Simulation summary

| compound | symmetry | system | functional | result |
|---|---|---|---|---|
| Mn3 Rh4 Ta1 | P4/mmm, No. 123 | - | r2SCAN | Vzz(Ta) -0.01 ×10²¹ V/m²; Vzz(Rh) 3.10 ×10²¹ V/m²; asymmetry parameter η of the Rh EFG tensor 0.78 |
| Cu1 Y3 Zn1 | Cmcm, No. 63 | - | r2SCAN | mean atoms-in-molecules (AIM) basin volume for Y 21.0 Å³; mean atoms-in-molecules (AIM) basin volume for Cu 27.5 Å³; mean atoms-in-molecules (AIM) basin volume for Zn 28.8 Å³ |
| Au2 Pb1 Sr2 | Cmmm, No. 65 | - | r2SCAN | color coordinate L* 73; CIE 1976 a* coordinate 3; b* value 1; CIELAB chroma C* 3 |
| Fr1 O2 Sm1 | R-3m, No. 166 | - | r2SCAN shifted to the HSE06 gap | long-wavelength index of refraction 1.97; ε_inf 3.90; refractive index at a wavelength of 589 nm 2.01; long-wavelength birefringence 0.075; birefringence (λ = 589 nm) 0.077; Abbe value 34 |
| CoRh5Al6 | Immm | - | r2SCAN | distance between the nearest cobalt and aluminum atoms 2.53 Å; distance between the nearest rhodium and aluminum atoms 2.55 Å |
| Cs1 Na1 Se3 Zr1 | Cmcm, No. 63 | - | r2SCAN+rVV10 | hole eff. mass (c direction) 0.53 m_0; b-axis hole effective mass 1.2 m_0; hole eff. mass (a direction) 12 m_0 |
| Cd1 Ge1 N2 | I-42d, No. 122 | Ge vacancy, in equilibrium with the phases into which the crystal would decompose | r2SCAN with HSE06 band edges | E_form at the VBM (q = +4) 1.82 eV; E_form at the VBM (q = +3) 2.37 eV; E_form at the VBM (q = +2) 2.84 eV; E_form at the VBM (q = 0) 6.18 eV; E_form at the VBM (q = -1) 8.43 eV |
| tetragonal Sr₂Nb₅O₉(001)/rock-salt LaBi(100) interface | - | - | r2SCAN+rVV10 | interfacial work of separation 0.99 J/m^2; d_min (film–substrate) 2.67 Å; contact potential difference Φ(Sr₂Nb₅O₉) − Φ(LaBi) -0.71 eV |